{"compound": "Gd2Co2AlC", "space_group": "Immm", "method": "r2SCAN", "unit cell volume (Z = 2) [Å³]": 209.2, "volume per atom [Å³]": 17.43}
{"compound": "Co2Ni", "space_group": "Cm", "method": "r2SCAN", "unit cell volume (12 atoms) [Å³]": 127.2, "volume per atom [Å³]": 10.60}
{"compound": "NbMo", "space_group": "P2/m", "method": "PET-OMat-S (machine-learned potential)", "unit cell volume [Å³]": 101.7, "number of formula units Z": 3}
{"compound": "InAl4Sb5", "space_group": "I-4m2", "method": "MACE-MPA-0 (machine-learned potential)", "unit cell volume (20 atoms) [Å³]": 620.7}
{"compound": "Pb2SbI", "space_group": "P3m1", "method": "PBE", "unit cell volume [Å³]": 170.5, "number of atoms in the cell": 4}
{"compound": "Nb2W2C3", "space_group": "Imm2", "method": "r2SCAN", "unit cell volume (14 atoms) [Å³]": 166.8}
{"compound": "Yb2CoOsO6", "space_group": "P-1", "method": "r²SCAN+U", "unit cell volume [Å³]": 116.7, "number of atoms in the cell": 10, "volume per atom [Å³]": 11.67}
{"compound": "YSc2In2N5", "space_group": "I4mm", "method": "vdW-DF-C09", "unit cell volume [Å³]": 252.7, "number of formula units Z": 2}
{"compound": "CrZrF6", "space_group": "I4/mmm", "method": "r2SCAN", "unit cell volume [Å³]": 278.2, "number of atoms in the cell": 16, "volume per atom [Å³]": 17.39}
{"compound": "MnCr2SiSe6", "space_group": "R3", "method": "PBEsol", "unit cell volume (hexagonal axes, Z = 3) [Å³]": 578.4}
{"compound": "W4Ru3", "space_group": "R3m", "method": "HSE06", "unit cell volume (hexagonal axes) [Å³]": 316.4, "number of formula units Z": 3}
{"compound": "Mg8IrPd40Sb7", "space_group": "I4/mmm", "method": "r2SCAN", "unit cell volume (112 atoms) [Å³]": 1880}
{"compound": "HfTiSi2", "space_group": "P21/m", "method": "PBEsol", "unit cell volume [Å³]": 125.4, "number of formula units Z": 2}
{"compound": "Sn3PbSi2", "space_group": "Imm2", "method": "PBEsol", "unit cell volume (Z = 2) [Å³]": 364.1, "volume per atom [Å³]": 30.34}
{"compound": "Bi2Sb2Se3Te3", "space_group": "Cm", "method": "vdW-DF-C09", "unit cell volume (20 atoms) [Å³]": 610.8}
{"compound": "Y6TeO12", "space_group": "R-3", "method": "r²SCAN+rVV10", "unit cell volume (hexagonal axes) [Å³]": 767.2, "number of formula units Z": 3, "volume per atom [Å³]": 13.46}
{"compound": "Nb5Mo4Al", "space_group": "P4/mmm", "method": "MACE-MPA-0 (machine-learned potential)", "unit cell volume [Å³]": 169.0, "number of atoms in the cell": 10}
{"compound": "rock-salt YN", "space_group": "Fm-3m", "method": "PBE", "unit cell volume (Z = 4) [Å³]": 117.4, "volume per atom [Å³]": 14.67}
{"compound": "IrCuAl2", "space_group": "Cmme", "method": "LDA", "unit cell volume (16 atoms) [Å³]": 207.0}
{"compound": "D03 Fe3Ga", "method": "vdW-DF2", "unit cell volume [Å³]": 205.3, "number of atoms in the cell": 16}
{"compound": "CsYMgTe3", "space_group": "Cmcm", "method": "r²SCAN+rVV10", "unit cell volume (24 atoms) [Å³]": 890.6}
{"compound": "MoReS4", "space_group": "Cm", "method": "PBE+D3(BJ)", "unit cell volume [Å³]": 204.6, "number of formula units Z": 2}
{"compound": "Ba4NiSbO8", "space_group": "Cmmm", "method": "PBEsol", "unit cell volume (28 atoms) [Å³]": 424.7}
{"compound": "Ge2As2Te5", "space_group": "P-3m1", "method": "LDA", "unit cell volume [Å³]": 232.0, "number of atoms in the cell": 9}
{"compound": "Sc2PSe", "space_group": "P4/mmm", "method": "TPSS", "unit cell volume (4 atoms) [Å³]": 77.89, "volume per atom [Å³]": 19.47}
{"compound": "SrPd2As2P2", "space_group": "Immm", "method": "HSE06", "unit cell volume [Å³]": 295.7, "number of formula units Z": 2, "volume per atom [Å³]": 21.12}
{"compound": "Fe5Pd", "space_group": "P-3m1", "method": "EAM (force field)", "unit cell volume (6 atoms) [Å³]": 74.89, "volume per atom [Å³]": 12.48}
{"compound": "Ba3ScMn2O9", "space_group": "P-3m1", "method": "PBEsol", "remark": "not the ground state; doubtful", "unit cell volume [Å³]": 184.9, "number of formula units Z": 1, "volume per atom [Å³]": 12.33}
{"compound": "Hf4PTe5", "space_group": "C2/m", "method": "r²SCAN+rVV10", "unit cell volume (Z = 2) [Å³]": 518.0, "volume per atom [Å³]": 25.90}
{"compound": "half-Heusler MnNiSb", "method": "r2SCAN", "unit cell volume [Å³]": 204.5, "number of atoms in the cell": 12}
{"compound": "In3SbAs2", "space_group": "Cmc21", "method": "r²SCAN+rVV10", "unit cell volume (24 atoms) [Å³]": 723.6}
{"compound": "Hf5TaRu6", "space_group": "Immm", "method": "PET-MAD-S 1.6 (machine-learned potential)", "unit cell volume [Å³]": 403.4, "number of formula units Z": 2, "volume per atom [Å³]": 16.81}